When a two-dimensional (2D) nanosheet of rhombohedral WS2 (layer number N = 1) is calculated with r2SCAN+D3(BJ), the cleavage energy is 0.45 J/m2.

We ran PBE+D3(BJ) on a two-dimensional (2D) nanosheet of AgGaBr4 [#12] (layer number N = 1) and found that its cleavage energy is 0.23 J/m2.